First-principles data

monoclinic Pr<sub>2</sub>SbO<sub>5</sub>F (space group P2<sub>1</sub>/c) by r2SCAN (remark: 4f levels left out) => E<sub>hull</sub> 0.0 meV per atom, density 7.04 g/cm3, energy of formation including the spin-orbit interaction -3.052 eV/atom